Within DFT-r2SCAN, cubic NaLi3Ti4Ir4Sn4 (space group P-43m) is found to have a unit cell volume of 252.5 Å³ and a number of formula units Z of 1.

Within DFT-r2SCAN, B2 ScCu is found to have a unit cell volume of 34.06 Å³, a number of atoms in the cell of 2 and a volume per atom of 17.03 Å³.

LiGaSe2 (space group Pna21) was studied in optB86b-vdW, where its unit cell volume equals 376.8 Å³ and its number of atoms in the cell equals 16.

Within DFT-r2SCAN, cubic AlVO3 (space group Pm-3m) is found to have a unit cell volume (5 atoms) of 46.43 Å³ and a volume per atom of 9.286 Å³.

Within DFT-r2SCAN, hexagonal NbCo6Sn3 (space group P6_3/m) is found to have a unit cell volume of 317.6 Å³ and a number of atoms in the cell of 20.

Within rVV10, trigonal HfAs2O6F2 (space group P-3m1) is found to have a unit cell volume (11 atoms) of 164.5 Å³ and a volume per atom of 14.95 Å³.

Within DFT-r2SCAN, monoclinic CsSb2F7 (space group C2/c) is found to have a unit cell volume (40 atoms) of 732.4 Å³.

Ga3BO6 (space group Pnma) was studied in DFT-r2SCAN, where its unit cell volume (40 atoms) equals 367.2 Å³.

tetragonal Sc2PdCu (space group P4/mmm) was studied in MACE-MPA-0 (machine-learned potential), where its unit cell volume (Z = 1) equals 70.94 Å³ and its volume per atom equals 17.73 Å³.

Within MACE-MPA-0 (machine-learned potential), tetragonal La3Zn2N3P2 (space group I4/mmm) is found to have a unit cell volume of 343.4 Å³, a number of formula units Z of 2 and a volume per atom of 17.17 Å³.

tetragonal ordered Ba0.8Sr0.2O (space group I4/m) was studied in DFT-r2SCAN, where its unit cell volume equals 409.2 Å³ and its number of atoms in the cell equals 20.

orthorhombic RaHgTeS (space group Cmc2_1) was studied in vdW-DF-cx, where its unit cell volume (16 atoms) equals 534.4 Å³ and its volume per atom equals 33.40 Å³.